1. ordered Ga₀.₅Al₀.₅Sb (#115), electrons in the conduction band: HSE06 with spin–orbit coupling peak thermoelectric power factor per relaxation time at 300 K 8.2 ×10¹⁰ W/(m K² s), peak thermoelectric power factor per relaxation time at 600 K 31 ×10¹⁰ W/(m K² s), peak thermoelectric power factor per relaxation time at 900 K 68 ×10¹⁰ W/(m K² s)